Formula & Space group & System & Method & Adsorption energy E_ads of H at the r2SCAN level [eV] \\
\hline
trigonal Ta₆CN & No. 163 & (21̄1̄2) facet & DFT-r2SCAN & -1.194 \\